DFT results

Within AM05, PtCo2Pd in P4mm is found to have a volume of the conventional unit cell of 50.65 Å³ and a number of formula units Z of 1.

Within r2SCAN+rVV10, Mg3ZrHg5 in P4/mmm is found to have a volume of the conventional unit cell of 369.0 Å³ and a number of atoms in the cell of 18.

YLuO3 in P3m1 was studied in MACE-MPA-0 (machine-learned potential), where its volume of the conventional unit cell equals 66.34 Å³, its number of formula units Z equals 1 and its volume per atom equals 13.27 Å³.

Within PET-OMATPES (a learned potential that was trained on r2SCAN), at its own relaxed structure and not DFT's, luberoite (Pt5Se4) is found to have a volume of the conventional unit cell of 338.2 Å³, a number of atoms in the cell of 18 and a volume per atom of 18.79 Å³.

ScMg2 in Cmcm was studied in r²SCAN, where its volume of the conventional unit cell (Z = 4) equals 275.4 Å³.

Fe2OS in C2/m was studied in GGA-PBE, where its volume of the conventional unit cell equals 98.07 Å³, its number of atoms in the cell equals 8 and its volume per atom equals 12.26 Å³.

ThAl2 in P6/mmm was studied in r2SCAN+rVV10, where its volume of the conventional unit cell equals 69.81 Å³, its number of atoms in the cell equals 3 and its volume per atom equals 23.27 Å³.

Within r2SCAN+rVV10, double perovskite calcium orthotellurate is found to have a volume of the conventional unit cell (20 atoms) of 257.0 Å³.

Within LDA, CuGaSe2 in P-4m2 is found to have a volume of the conventional unit cell (4 atoms) of 84.46 Å³.

HfPtVS6 in P-31m was studied in rev-vdW-DF2, where its volume of the conventional unit cell (18 atoms) equals 353.5 Å³.

Sc2BN3 in P3m1 was studied in PET-OMat-S (machine-learned potential), where its volume of the conventional unit cell (12 atoms) equals 144.1 Å³ and its volume per atom equals 12.01 Å³.

Within PET-OMAD-S (machine-learned potential), strontium titanate in R3m is found to have a volume of the conventional unit cell (hexagonal axes, 15 atoms) of 176.9 Å³.

ZrIrAuZn in I-4m2 was studied in HSE, where its volume of the conventional unit cell (Z = 2) equals 130.8 Å³.

Within PET-OMat-S (machine-learned potential), Mg4OsN4 in P-43m is found to have a volume of the conventional unit cell of 114.6 Å³ and a number of atoms in the cell of 9.

Within r²SCAN, Gd2Os5Ga9 in I4/mmm is found to have a volume of the conventional unit cell of 510.1 Å³ and a number of atoms in the cell of 32.

CaPt6Al12 in R-3m was studied in r²SCAN, where its volume of the conventional unit cell (hexagonal axes, Z = 3) equals 968.4 Å³ and its volume per atom equals 16.99 Å³.

Cr2FeAl in F-43m was studied in SevenNet-0 (machine-learned potential), where its volume of the conventional unit cell (16 atoms) equals 191.2 Å³.

Within r²SCAN, Li5CSe2 in C2/m is found to have a volume of the conventional unit cell of 525.8 Å³ and a number of formula units Z of 4.

Within r²SCAN, Na2RuOsO6 in P21/c is found to have a volume of the conventional unit cell (Z = 2) of 214.4 Å³.

B1 lead sulfide was studied in GGA-PBE, where its volume of the conventional unit cell equals 220.2 Å³ and its number of formula units Z equals 4.

trifluorosulfonium tetrafluoroborate in R3 was studied in r2SCAN+rVV10, where its volume of the conventional unit cell (hexagonal axes) equals 457.1 Å³, its number of formula units Z equals 3 and its volume per atom equals 16.93 Å³.

Within GGA-PBE, LaZn2 in Imma is found to have a volume of the conventional unit cell (12 atoms) of 271.3 Å³ and a volume per atom of 22.61 Å³.

Ca2ZnO3 in C2/m was studied in BEEF-vdW, where its volume of the conventional unit cell (Z = 4) equals 311.0 Å³ and its volume per atom equals 12.96 Å³.

Within MACE-MPA-0 (machine-learned potential), Sn3GeSi2N8 in Pm is found to have a volume of the conventional unit cell of 193.5 Å³ and a number of formula units Z of 1.

Within HSE, Al6PAs2Sb3 in Cm is found to have a volume of the conventional unit cell (Z = 2) of 611.1 Å³.

Cs2LiAgThO4 in Cm was studied in MACE-MPA-0 (machine-learned potential), where its volume of the conventional unit cell (Z = 2) equals 365.5 Å³.

PbSnBeSe3 in I4mm was studied in r²SCAN, where its volume of the conventional unit cell equals 307.5 Å³, its number of atoms in the cell equals 12 and its volume per atom equals 25.63 Å³.

Ga2BAs2Sb in Cm was studied in GGA-PBE, where its volume of the conventional unit cell equals 262.4 Å³ and its number of atoms in the cell equals 12.

LaB2O4Cl in P-1 was studied in r2SCAN+rVV10, where its volume of the conventional unit cell equals 213.6 Å³ and its number of formula units Z equals 2.

Te2SO7 in Pmn21 was studied in r2SCAN+D4, where its volume of the conventional unit cell (Z = 2) equals 287.8 Å³ and its volume per atom equals 14.39 Å³.

Within PET-MAD-S 1.6 (machine-learned potential), PbSn5Se6 in C2/m is found to have a volume of the conventional unit cell (Z = 2) of 667.2 Å³.

Within GGA-PBEsol, Cu2InAlS4 in I-42m is found to have a volume of the conventional unit cell (16 atoms) of 309.0 Å³.